First-principles data

Crystal & Symmetry & Case & Theory & Remark & Result & measured \\
\hline
AlBa$_2$In$_3$O$_8$ & P3 & - & r2SCAN meta-GGA & - & formation energy -2.28 eV per atom & - \\
Ba$_2$O$_4$PbSr & Cmmm & - & LDA (VWN) & doubtful & hole mass (harmonic mean over directions) 0.965 m_e & - \\
GaGe$_{11}$Mn$_{12}$Sc$_2$ & P-6m2 & - & r2SCAN meta-GGA & - & nearest neighbours (Mn–Ge) 2.50 Å; nearest neighbours (Mn–Ga) 2.54 Å; nearest neighbours (Ge–Ge) 2.61 Å; nearest neighbours (Sc–Ge) 2.75 Å & - \\
manganese(III) fluoride & Pm-3m & - & r2SCAN meta-GGA & - & Curie temperature 679 K; mean field temperature 923 K; Curie Weiss temperature 923 K; magnon bandwidth 232 meV & MnF3 (C2/c): Curie-Weiss temperature 8 K \\
YOF(0001) (R-3m) with a Dy$_2$O$_2$Te(101) (I4/mmm) overlayer & - & - & r2SCAN+rVV10 & - & work of separation 0.62 J/m²; shortest distance across 2.34 Å; interface dipole -0.03 eV & - \\
BaMg$_3$Sn$_2$ & C2/m & - & r2SCAN+SOC & The undoped crystal's own electrons and holes change the coefficient by 10 μV/K or more up to 10²¹ per cm³ at 300 K, up to 10²¹ at 600 K and up to 10²¹ at 900 K, and the second set's often at heavier doping and lower temperature too. Those values hang on the overlap, and on giving electrons and holes the same relaxation time. r2SCAN can close a real gap. HSE06 gives these bands no gap & undoped Seebeck coefficient with scattering by density of states (300 K) 16 μV/K; undoped Seebeck coefficient with scattering by density of states (600 K) 23 μV/K; undoped Seebeck coefficient with scattering by density of states (900 K) 26 μV/K & - \\
In$_7$Pd$_3$ & Im-3m & evaluated at temperature T = 300 K & r2SCAN meta-GGA & - & frequency below which heat is carried (50%) 28 cm-1; frequency below which heat is carried (90%) 78 cm-1 & - \\
glassy Hf$_{0.8}$Fe$_{0.2}$ & - & - & r2SCAN meta-GGA & a learned potential made the glass & density 12.8 g/cm³ & - \\
KNaMg2Si4O10F2 & C2/m & - & r2SCAN, of the electrons alone, at long wavelengths & - & birefringence 0.025; refractive index 1.539 & - \\
Cs$_2$F$_7$I & C2/c & - & r2SCAN shifted to the HSE06 gap & - & refractive index at long wavelengths 1.65; electronic permittivity 2.71; refractive index at 589 nm 1.67; birefringence at long wavelengths 0.043; birefringence at 589 nm 0.040; Abbe number 33 & - \\
CoPt$_{15}$Zn$_4$ & P4/mmm & - & r2SCAN meta-GGA & - & electrons per atom (filled shells, Co 3d) 7.5; band centre from the Fermi level (filled shells, Co 3d) -2.94 eV; electrons per atom (filled shells, Pt 5d) 9.0; band centre from the Fermi level (filled shells, Pt 5d) -3.42 eV; electrons per atom (filled shells, Zn 3d) 10; band centre from the Fermi level (filled shells, Zn 3d) -7.14 eV & - \\
CuAl2-type NiTa$_2$ & - & - & r2SCAN meta-GGA & - & bulk modulus 232 GPa & - \\